Mn4PN5 (C2, No. 5); DFT-r2SCAN; total magnetic moment 0.00 μB per formula unit
NiRuF6 (R-3, No. 148); r2SCAN+U; net magnetic moment 0.00 μB per formula unit